With r2SCAN, we obtain for As1 Cu2 P3 Si2 (#5) a G of 23.9 GPa, a Young's modulus of 66.3 GPa, a Poisson's ratio ν of 0.38, a mass density of 3.99 g/cm^3, a bulk modulus (K) of 92.9 GPa and a universal anisotropy index A^U of 3.0. With r2SCAN, we obtain for Co6CuP4 (P-6m2) a G of 98.8 GPa, a Young's modulus of 259 GPa, a Poisson's ratio ν of 0.31, a mass density of 7.51 g/cm^3, a bulk modulus (K) of 226 GPa and a universal anisotropy index A^U of 0.09. With r²SCAN+rVV10, we obtain for Ba2 N1 Sn1 Sr1 (#123) a G of 24.0 GPa, a Young's modulus of 60.2 GPa, a Poisson's ratio ν of 0.25, a mass density of 5.20 g/cm^3, a bulk modulus (K) of 40.3 GPa and a universal anisotropy index A^U of 0.07. Calculations on C14H13NO6Zn (#2) with r²SCAN+rVV10 yield a G of 10.8 GPa, a Young's modulus of 28.6 GPa, a Poisson's ratio ν of 0.33, a mass density of 1.82 g/cm^3, a bulk modulus (K) of 13.7 GPa and a universal anisotropy index A^U of 9.3. With r2SCAN, we obtain for B1 Cu1 Rh2 Y1 (#123) a G of 41.4 GPa, a Young's modulus of 115 GPa, a Poisson's ratio ν of 0.39, a mass density of 8.52 g/cm^3, a bulk modulus (K) of 172 GPa and a universal anisotropy index A^U of 11. With r2SCAN, we obtain for Rh1 Si3 Tb1 (#107) a G of 60.8 GPa, a Young's modulus of 158 GPa, a Poisson's ratio ν of 0.30, a mass density of 6.82 g/cm^3, a bulk modulus (K) of 131 GPa and a universal anisotropy index A^U of 0.05. With r2SCAN, we obtain for Hf1 Ir2 Rh1 (#123) a G of 154 GPa, a Young's modulus of 391 GPa, a Poisson's ratio ν of 0.27, a mass density of 18.2 g/cm^3, a bulk modulus (K) of 280 GPa and a universal anisotropy index A^U of 0.56. Calculations on Al2 Co1 Mn1 (#139) with r2SCAN yield a G of 84.0 GPa, a Young's modulus of 210 GPa, a Poisson's ratio ν of 0.25, a mass density of 5.56 g/cm^3, a bulk modulus (K) of 139 GPa and a universal anisotropy index A^U of 2.3.